With DFT-HSE06, we obtain for Ca₂Hf₃O₈ (space group C2/m) a calculated band gap of 5.8 eV.